DFT-r2SCAN predicts that Cs3Pb2(CO3)3I [C2/m] has a vibrational entropy at 50 K of 126 J/(mol K), a vibrational entropy at 100 K of 263 J/(mol K), a vibrational entropy at 200 K of 445 J/(mol K), a vibrational entropy at 298 K of 565 J/(mol K), a vibrational entropy at 600 K of 815 J/(mol K) and a vibrational entropy at 1000 K of 1024 J/(mol K).

DFT-r2SCAN gives Sr3LaAg4 [P4/mmm] an energy above the convex hull of 44 meV atom⁻¹, a cohesive energy Ec of 2.84 eV per atom, an electronic density of states at the Fermi level N(EF) of 0.86 per eV per atom, a γ_band of 16.16 mJ/(mol K²) and a ρ of 5.92 g/cm^3.

DFT-r2SCAN gives monoclinic FePt8Zn2 [C2/m] an energy above the convex hull of 59 meV atom⁻¹, a cohesive energy Ec of 5.14 eV per atom, an electronic density of states at the Fermi level N(EF) of 0.80 per eV per atom, a γ_band of 20.8 mJ/(mol K²), a ρ of 17.89 g/cm^3 and an E_form (SOC) of -0.297 eV per atom.

DFT-r2SCAN gives monoclinic Eu(CH3ON)2(HCO2)3 [C2] a vibrational entropy at 50 K of 42 J/(mol K), a vibrational entropy at 100 K of 135 J/(mol K), a vibrational entropy at 200 K of 288 J/(mol K), a vibrational entropy at 298 K of 400 J/(mol K), a vibrational entropy at 600 K of 650 J/(mol K) and a vibrational entropy at 1000 K of 885 J/(mol K).

PET-OMAD-S (machine-learned potential) gives rhombohedral Ba2SbCl [R-3m] a frequency of the lowest Γ-point optical mode (negative values denote imaginary frequencies) of 71.01 cm⁻¹, a directionally averaged linear coefficient of thermal expansion (CTE) at room temperature of 26.82 ppm/°C, a macroscopic Grüneisen parameter at room temperature of 1.629, a heat capacity Cp at room temperature of 102.24 J/(mol K) and an entropy (298.15 K) of 200.56 J/(mol K).

PET-MAD, harmonic, on a structure that the potential relaxed and DFT didn't predicts that CuScO [P3] has an upper-to-lower edge frequency ratio of the lowest phonon band gap (machine-learning potential, 1 if no gap) of 1, a zero-point vibrational energy (ZPVE) from a machine-learning interatomic potential of 50.2 meV atom⁻¹ and a MLIP vibrational entropy S_vib at 298 K of 77.1 J/(mol K).

r2SCAN+rVV10 gives monoclinic RbSeH [P21/m] a vibrational entropy at 50 K of 27.6 J/(mol K), a vibrational entropy at 100 K of 57.3 J/(mol K), a vibrational entropy at 200 K of 95.1 J/(mol K), a vibrational entropy at 298 K of 119.7 J/(mol K), a vibrational entropy at 600 K of 165.0 J/(mol K) and a vibrational entropy at 1000 K of 199.8 J/(mol K).

r2SCAN+rVV10 predicts that monoclinic Na3ErCl6 [P21/c] has a vibrational entropy at 50 K of 56 J/(mol K), a vibrational entropy at 100 K of 149 J/(mol K), a vibrational entropy at 200 K of 289 J/(mol K), a vibrational entropy at 298 K of 382 J/(mol K), a vibrational entropy at 600 K of 551 J/(mol K) and a vibrational entropy at 1000 K of 678 J/(mol K).

PET-MAD, harmonic, at constant volume, on a structure that the potential relaxed and DFT didn't predicts that orthorhombic SrW5Si3 [Pmma] has a harmonic vibrational heat capacity at T = 298 K using a machine-learning force field (MLFF) of 207.9 J/(mol K).

DFT-r2SCAN predicts that rhombohedral La2Co2Zn15 [R-3m] has an energy above the convex hull of 52 meV atom⁻¹, a cohesive energy Ec of 2.30 eV per atom, an electronic density of states at the Fermi level N(EF) of 0.35 per eV per atom, a γ_band of 15.8 mJ/(mol K²) and a ρ of 7.56 g/cm^3.

PBEsol+DMFT gives Zr6Mn2FeRh3 [Cmmm] an electronic heat capacity coefficient of 30.56 mJ/(mol K²).

PET-MAD, harmonic, at constant volume, on a structure that the potential relaxed and DFT didn't gives trigonal TiCoNi2Sb4 [P3m1] a harmonic vibrational heat capacity at T = 298 K using a machine-learning force field (MLFF) of 188.0 J/(mol K).